We ran DFT-PBEsol on tellurium (Te) (space group R-3, no. 148) (remark: doubtful: it relaxed to a cell whose proportions differ from the given one's by over 8%) and found that its frequency of the lowest Γ-point optical mode (negative values denote imaginary frequencies) is 67.03 cm^-1.
We ran DFT (r2SCAN) on Ba<sub>2</sub>Ti<sub>3</sub>Nb<sub>5</sub>O<sub>12</sub> (space group P4mm, no. 99) and found that its ΔE<sub>f</sub> is -2.83 eV/atom.